Computed values

Compound  Symmetry  Theory  Result
BaAg2TiF8  #10  PET-MAD-S 1.6 (machine-learned potential)  volume of the conventional unit cell (12 atoms) 189.8 Å³
Na3CeAc2Se6  #12  r²SCAN+rVV10  volume of the conventional unit cell 699.6 Å³; number of atoms in the cell 24
Nb5Pt3O  #193  r²SCAN  conventional cell volume 278.8 Å³; number of formula units Z 2
In6CP2  #2  PBEsol  conventional cell volume (9 atoms) 189.9 Å³
MgHf2Ir3  #123  PBEsol  volume of the unit cell 98.49 Å³; number of atoms in the cell 6
W2Si  #70  r²SCAN  volume of the conventional unit cell 691.2 Å³; number of atoms in the cell 48; volume per atom 14.40 Å³
CoRhF6  #148  PET-OMat-S (machine-learned potential)  cell volume (hexagonal axes) 311.3 Å³; number of formula units Z 3
BaAg2SiTe4  #23  PBEsol  unit cell volume 488.1 Å³; number of atoms in the cell 16; volume per atom 30.51 Å³